Calculated properties

CsCoBr3 in Pm-3m / r2SCAN meta-GGA (remark: not the ground state) / cell volume (Z = 1) 145.3 Å³